compound  space group  case  method  remark  result
PdSnTe3  P21/m  -  r²SCAN+rVV10  -  unscreened Drude ħω_p 2.66 eV; minimum unscreened plasma energy over polarizations 2.56 eV; first (lowest) plasmon energy 16.38 eV; negative of the ratio of the real to the imaginary part of the permittivity at 633 nm 0.07; opaque-surface solar absorptance α_sol 44 %; light transmittance τv of a 10 nm layer 24 %
AlIr5Sc4  P4/mmm  -  r2SCAN  -  formation energy -1.1 eV atom⁻¹
Ge4PtRh  P4/mmm  (102)-oriented surface  r2SCAN  -  workfunction 4.7 eV
β-N4Si3  P63/m  Al_Si  the study of a defect (r²SCAN, against HSE06's band edges)  -  defect formation energy at mid-gap under the most favorable growth conditions -0.02 eV
C8H4Cu3IN8  C2/m  -  HSE06  -  computed band gap Eg 3.1 eV
monoclinic HfO2  -  Al_Hf–Li_i pair  PBE0  some electrons of Al_Hf–Li_i(-1) may be the host's own  complex binding energy (isolated defects minus complex) for Al_Hf[1-] + Li_i[0] → (Al_Hf-Li_i)[1-] 0.92 eV
YbPo  Fm-3m  -  Boltzmann equation in r²SCAN  -  fractional contribution of intermode tunnelling to κph at T = 300 K from the phonon Boltzmann equation in r2SCAN 0.55 %; ⟨Γ/ω⟩ (phonon BTE, r2SCAN, 300 K) 0.93 %
CO3Zn  Pnma  evaluated at temperature T = 300 K  r2SCAN  -  lattice thermal conductivity along the a axis within a single 100 nm grain 2.6 W m⁻¹ K⁻¹; κL along b in a single 100 nm grain 2.6 W m⁻¹ K⁻¹; c-axis κph within one 100 nm crystallite 2.6 W m⁻¹ K⁻¹